Task: estimate the r2SCAN, from the Fermi surface result for ScPo (space group P63/mmc).
Answer: direction-averaged plasma frequency 2.76 eV

Task: estimate the HSE06 + SOC result for electrons in NbPtGa (space group F-43m).
Answer: S (300 K, doping 1e+18 cm⁻³) -414 μV/K, S (300 K, doping 1e+19 cm⁻³) -224 μV/K, S (300 K, doping 1e+20 cm⁻³) -79 μV/K and S (300 K, doping 1e+21 cm⁻³) -29 μV/K

Q: What does r²SCAN give for orthorhombic intermetallic KAu3Sn3 (space group Pmmn)?
A: The reflectivity (450 nm) is 64 %, the reflectivity (550 nm) is 63 %, the reflectivity (633 nm) is 66 % and the reflectivity (650 nm) is 66 %.

Task: estimate the PBEsol result for rhombohedral HfTeH2 (space group R3m).
Answer: lowest zone-center optical phonon frequency (negative if imaginary) 137.9 cm^-1

Task: estimate the r²SCAN result for the (10-10) surface plane of hexagonal intermetallic SrHg3 (space group P63/mmc) (Sr-terminated, with Hg beneath).
Answer: surface relaxation Δz of the outer Sr atoms (relative to the slab center, outward positive) -0.29 Å

Q: What does r2SCAN+rVV10 give for tetragonal FeMoSe4Cl (space group P4/nmm) (remark: doubtful)?
A: The enthalpy of formation is -0.20 eV per atom.

Task: estimate the r2SCAN shifted to the HSE06 gap result for monoclinic MgSn(AsO4)2 (space group C2/m).
Answer: n(0) 1.78, ε_∞ 3.16, refractive index at 589 nm 1.80, long-wavelength refractive-index anisotropy 0.050, birefringence (λ = 589 nm) 0.047 and Abbe number V_d 43

Q: What does rev-vdW-DF2 give for an ultrathin sheet of rhombohedral LaHCl2 (space group R3m) (3 layers) (remark: doubtful)?
A: The surface electron affinity (EA) is 3.69 eV.